At the DFT (r2SCAN) level, Mg6AgZn5 (space group Cmmm) shows a plasma frequency ω_p of 7.51 eV, an RMS Fermi velocity of 11.4 ×10⁵ m/s, a ρ_0 × λ of 10.5 ×10⁻¹⁶ Ω m², a ħω_p,min of 7.23 eV, a plasma frequency along the direction where it is highest of 7.66 eV and a product of bulk resistivity and mean free path (ρ_0λ) along the optimal axis of 9.94 ×10⁻¹⁶ Ω m².
According to DFT (r2SCAN), Hf2Ti3Si4 (space group P2_1/c) has a plasma frequency ω_p of 2.99 eV, an RMS Fermi velocity of 3.23 ×10⁵ m/s, a ρ_0 × λ of 18.6 ×10⁻¹⁶ Ω m², a ħω_p,min of 2.64 eV, a plasma frequency along the direction where it is highest of 3.39 eV and a product of bulk resistivity and mean free path (ρ_0λ) along the optimal axis of 14.3 ×10⁻¹⁶ Ω m².
According to DFT (r2SCAN), MnRu2Ir5 (space group I4/mmm) has a plasma frequency ω_p of 5.66 eV, an RMS Fermi velocity of 4.72 ×10⁵ m/s, a ρ_0 × λ of 7.80 ×10⁻¹⁶ Ω m², a ħω_p,min of 4.18 eV, a plasma frequency along the direction where it is highest of 6.27 eV and a product of bulk resistivity and mean free path (ρ_0λ) along the optimal axis of 6.42 ×10⁻¹⁶ Ω m².
According to DFT (r2SCAN), YSc2S3 (space group Immm) has a plasma frequency ω_p of 5.94 eV, an RMS Fermi velocity of 7.14 ×10⁵ m/s, a ρ_0 × λ of 10.4 ×10⁻¹⁶ Ω m², a ħω_p,min of 5.31 eV, a plasma frequency along the direction where it is highest of 6.45 eV and a product of bulk resistivity and mean free path (ρ_0λ) along the optimal axis of 9.07 ×10⁻¹⁶ Ω m².
According to DFT (r2SCAN), Ti2Te2S (space group P2_1/m) has a plasma frequency ω_p of 1.58 eV, an RMS Fermi velocity of 2.26 ×10⁵ m/s, a ρ_0 × λ of 48.3 ×10⁻¹⁶ Ω m², a ħω_p,min of 0.60 eV, a plasma frequency along the direction where it is highest of 2.31 eV and a product of bulk resistivity and mean free path (ρ_0λ) along the optimal axis of 22.8 ×10⁻¹⁶ Ω m².
At the DFT (r2SCAN) level, RhIrZn2 (space group Fm-3m) shows a plasma frequency ω_p of 7.57 eV, an RMS Fermi velocity of 7.21 ×10⁵ m/s and a ρ_0 × λ of 7.00 ×10⁻¹⁶ Ω m².
According to DFT (r2SCAN), Y3Mg (space group P4/mmm) has a plasma frequency ω_p of 2.32 eV, an RMS Fermi velocity of 2.55 ×10⁵ m/s, a ρ_0 × λ of 25.2 ×10⁻¹⁶ Ω m², a ħω_p,min of 2.08 eV, a plasma frequency along the direction where it is highest of 2.44 eV and a product of bulk resistivity and mean free path (ρ_0λ) along the optimal axis of 23.4 ×10⁻¹⁶ Ω m².
According to DFT (r2SCAN), L21 Pd2MnAl has a plasma frequency ω_p of 7.38 eV, an RMS Fermi velocity of 8.63 ×10⁵ m/s, a ρ_0 × λ of 8.07 ×10⁻¹⁶ Ω m² and a current spin polarisation P of 26 %.
According to DFT (r2SCAN), Rh2PtGa3 (space group P-3m1) has a plasma frequency ω_p of 5.05 eV, an RMS Fermi velocity of 4.12 ×10⁵ m/s, a ρ_0 × λ of 11.2 ×10⁻¹⁶ Ω m², a ħω_p,min of 4.82 eV, a plasma frequency along the direction where it is highest of 5.16 eV and a product of bulk resistivity and mean free path (ρ_0λ) along the optimal axis of 10.8 ×10⁻¹⁶ Ω m².
At the DFT (r2SCAN) level, YZn3Ga2 (space group C2/m) shows a plasma frequency ω_p of 4.11 eV, an RMS Fermi velocity of 7.55 ×10⁵ m/s, a ρ_0 × λ of 23.1 ×10⁻¹⁶ Ω m², a ħω_p,min of 3.68 eV, a plasma frequency along the direction where it is highest of 4.44 eV and a product of bulk resistivity and mean free path (ρ_0λ) along the optimal axis of 19.8 ×10⁻¹⁶ Ω m².
According to DFT (r2SCAN), SrRh4Si3 (space group P4/mmm) has a plasma frequency ω_p of 4.26 eV, an RMS Fermi velocity of 5.84 ×10⁵ m/s, a ρ_0 × λ of 16.6 ×10⁻¹⁶ Ω m², a ħω_p,min of 4.24 eV, a plasma frequency along the direction where it is highest of 4.32 eV and a product of bulk resistivity and mean free path (ρ_0λ) along the optimal axis of 15.9 ×10⁻¹⁶ Ω m².
According to DFT (r2SCAN), Ba3Ir4Zn4 (space group I-43m) has a plasma frequency ω_p of 0.66 eV, an RMS Fermi velocity of 3.14 ×10⁵ m/s and a ρ_0 × λ of 358 ×10⁻¹⁶ Ω m².
At the DFT (r2SCAN) level, La2Pd4Ge3Sb (space group P-4m2) shows a plasma frequency ω_p of 4.31 eV, an RMS Fermi velocity of 5.11 ×10⁵ m/s, a ρ_0 × λ of 14.1 ×10⁻¹⁶ Ω m², a ħω_p,min of 2.95 eV, a plasma frequency along the direction where it is highest of 4.85 eV and a product of bulk resistivity and mean free path (ρ_0λ) along the optimal axis of 11.5 ×10⁻¹⁶ Ω m².
According to DFT (r2SCAN), La2YHfN4 (space group P2/m) has a plasma frequency ω_p of 4.31 eV, an RMS Fermi velocity of 7.87 ×10⁵ m/s, a ρ_0 × λ of 20.9 ×10⁻¹⁶ Ω m², a ħω_p,min of 4.17 eV, a plasma frequency along the direction where it is highest of 4.45 eV and a product of bulk resistivity and mean free path (ρ_0λ) along the optimal axis of 20.0 ×10⁻¹⁶ Ω m².
According to r²SCAN+rVV10, EuBrCl2 (space group Pm) has a plasma frequency ω_p of 0.27 eV, an RMS Fermi velocity of 0.49 ×10⁵ m/s, a ρ_0 × λ of 369 ×10⁻¹⁶ Ω m², a ħω_p,min of 0.17 eV, a plasma frequency along the direction where it is highest of 0.34 eV and a product of bulk resistivity and mean free path (ρ_0λ) along the optimal axis of 244 ×10⁻¹⁶ Ω m².
According to DFT (r2SCAN), SrTiSn3 (space group P63/mmc) has a plasma frequency ω_p of 1.86 eV, an RMS Fermi velocity of 2.69 ×10⁵ m/s, a ρ_0 × λ of 42.6 ×10⁻¹⁶ Ω m², a ħω_p,min of 1.79 eV, a plasma frequency along the direction where it is highest of 1.89 eV and a product of bulk resistivity and mean free path (ρ_0λ) along the optimal axis of 42.0 ×10⁻¹⁶ Ω m².
At the DFT (r2SCAN) level, Sr2IrAl3 (space group P6_3/mmc) shows a plasma frequency ω_p of 3.18 eV, an RMS Fermi velocity of 4.06 ×10⁵ m/s, a ρ_0 × λ of 20.9 ×10⁻¹⁶ Ω m², a ħω_p,min of 2.66 eV, a plasma frequency along the direction where it is highest of 3.40 eV and a product of bulk resistivity and mean free path (ρ_0λ) along the optimal axis of 18.1 ×10⁻¹⁶ Ω m².
According to DFT (r2SCAN), Ca2Ga2Al (space group C2/m) has a plasma frequency ω_p of 3.04 eV, an RMS Fermi velocity of 4.57 ×10⁵ m/s, a ρ_0 × λ of 26.0 ×10⁻¹⁶ Ω m², a ħω_p,min of 2.16 eV, a plasma frequency along the direction where it is highest of 4.02 eV and a product of bulk resistivity and mean free path (ρ_0λ) along the optimal axis of 15.0 ×10⁻¹⁶ Ω m².
At the DFT (r2SCAN) level, VPd6Bi (space group P4/mmm) shows a plasma frequency ω_p of 3.04 eV, an RMS Fermi velocity of 3.20 ×10⁵ m/s, a ρ_0 × λ of 18.5 ×10⁻¹⁶ Ω m², a ħω_p,min of 2.96 eV, a plasma frequency along the direction where it is highest of 3.19 eV and a product of bulk resistivity and mean free path (ρ_0λ) along the optimal axis of 17.8 ×10⁻¹⁶ Ω m².
According to r²SCAN+rVV10, CsVSe3 (space group C222_1) has a plasma frequency ω_p of 1.48 eV, an RMS Fermi velocity of 3.09 ×10⁵ m/s, a ρ_0 × λ of 75.3 ×10⁻¹⁶ Ω m², a ħω_p,min of 0.62 eV, a plasma frequency along the direction where it is highest of 2.35 eV and a product of bulk resistivity and mean free path (ρ_0λ) along the optimal axis of 32.3 ×10⁻¹⁶ Ω m².
According to DFT (r2SCAN), HfCu2Ag (space group Fm-3m) has a plasma frequency ω_p of 5.18 eV, an RMS Fermi velocity of 5.40 ×10⁵ m/s and a ρ_0 × λ of 10.5 ×10⁻¹⁶ Ω m².
According to DFT (r2SCAN), Mg2NiCuGe2 (space group Ibam) has a plasma frequency ω_p of 5.31 eV, an RMS Fermi velocity of 6.51 ×10⁵ m/s, a ρ_0 × λ of 11.8 ×10⁻¹⁶ Ω m², a ħω_p,min of 4.70 eV, a plasma frequency along the direction where it is highest of 5.62 eV and a product of bulk resistivity and mean free path (ρ_0λ) along the optimal axis of 10.2 ×10⁻¹⁶ Ω m².
At the DFT (r2SCAN) level, ZrPd4Zn5 (space group P4/mmm) shows a plasma frequency ω_p of 4.93 eV, an RMS Fermi velocity of 6.05 ×10⁵ m/s, a ρ_0 × λ of 12.8 ×10⁻¹⁶ Ω m², a ħω_p,min of 3.35 eV, a plasma frequency along the direction where it is highest of 5.55 eV and a product of bulk resistivity and mean free path (ρ_0λ) along the optimal axis of 10.0 ×10⁻¹⁶ Ω m².
According to DFT (r2SCAN), NiRh4Ir (space group Cmc2_1) has a plasma frequency ω_p of 4.82 eV, an RMS Fermi velocity of 3.08 ×10⁵ m/s, a ρ_0 × λ of 7.34 ×10⁻¹⁶ Ω m², a ħω_p,min of 3.95 eV, a plasma frequency along the direction where it is highest of 6.14 eV and a product of bulk resistivity and mean free path (ρ_0λ) along the optimal axis of 4.82 ×10⁻¹⁶ Ω m².
At the DFT (r2SCAN) level, MgNi2Ga2 (space group P4/mbm) shows a plasma frequency ω_p of 4.83 eV, an RMS Fermi velocity of 6.35 ×10⁵ m/s, a ρ_0 × λ of 13.9 ×10⁻¹⁶ Ω m², a ħω_p,min of 4.75 eV, a plasma frequency along the direction where it is highest of 4.88 eV and a product of bulk resistivity and mean free path (ρ_0λ) along the optimal axis of 12.9 ×10⁻¹⁶ Ω m².
At the DFT (r2SCAN) level, Y2NiIrAl (space group Imm2) shows a plasma frequency ω_p of 3.97 eV, an RMS Fermi velocity of 4.01 ×10⁵ m/s, a ρ_0 × λ of 13.9 ×10⁻¹⁶ Ω m², a ħω_p,min of 2.45 eV, a plasma frequency along the direction where it is highest of 5.32 eV and a product of bulk resistivity and mean free path (ρ_0λ) along the optimal axis of 9.50 ×10⁻¹⁶ Ω m².
At the DFT (r2SCAN) level, Ca2Y (space group Cmcm) shows a plasma frequency ω_p of 1.55 eV, an RMS Fermi velocity of 1.95 ×10⁵ m/s, a ρ_0 × λ of 43.6 ×10⁻¹⁶ Ω m², a ħω_p,min of 1.30 eV, a plasma frequency along the direction where it is highest of 1.77 eV and a product of bulk resistivity and mean free path (ρ_0λ) along the optimal axis of 35.4 ×10⁻¹⁶ Ω m².
According to DFT (r2SCAN), Mg16CuAl12 (space group Cm) has a plasma frequency ω_p of 4.15 eV, an RMS Fermi velocity of 6.42 ×10⁵ m/s, a ρ_0 × λ of 19.9 ×10⁻¹⁶ Ω m², a ħω_p,min of 4.10 eV, a plasma frequency along the direction where it is highest of 4.18 eV and a product of bulk resistivity and mean free path (ρ_0λ) along the optimal axis of 19.7 ×10⁻¹⁶ Ω m².
According to r²SCAN+rVV10, K3Ag2CdCl9 (space group P-3m1) has a plasma frequency ω_p of 1.72 eV, an RMS Fermi velocity of 3.67 ×10⁵ m/s, a ρ_0 × λ of 66.5 ×10⁻¹⁶ Ω m², a ħω_p,min of 1.46 eV, a plasma frequency along the direction where it is highest of 1.84 eV and a product of bulk resistivity and mean free path (ρ_0λ) along the optimal axis of 59.5 ×10⁻¹⁶ Ω m².
At the DFT (r2SCAN) level, Sc2CuSn6 (space group Cmmm) shows a plasma frequency ω_p of 4.30 eV, an RMS Fermi velocity of 7.45 ×10⁵ m/s, a ρ_0 × λ of 21.4 ×10⁻¹⁶ Ω m², a ħω_p,min of 3.01 eV, a plasma frequency along the direction where it is highest of 5.01 eV and a product of bulk resistivity and mean free path (ρ_0λ) along the optimal axis of 15.8 ×10⁻¹⁶ Ω m².
According to DFT (r2SCAN), TaV5Ir2 (space group P-4m2) has a plasma frequency ω_p of 3.87 eV, an RMS Fermi velocity of 4.29 ×10⁵ m/s, a ρ_0 × λ of 14.4 ×10⁻¹⁶ Ω m², a ħω_p,min of 3.85 eV, a plasma frequency along the direction where it is highest of 3.91 eV and a product of bulk resistivity and mean free path (ρ_0λ) along the optimal axis of 14.0 ×10⁻¹⁶ Ω m².
According to DFT (r2SCAN), manganese aluminum (space group Pmma) has a plasma frequency ω_p of 2.28 eV, an RMS Fermi velocity of 2.76 ×10⁵ m/s, a ρ_0 × λ of 28.4 ×10⁻¹⁶ Ω m², a ħω_p,min of 2.24 eV, a plasma frequency along the direction where it is highest of 2.35 eV and a product of bulk resistivity and mean free path (ρ_0λ) along the optimal axis of 27.6 ×10⁻¹⁶ Ω m².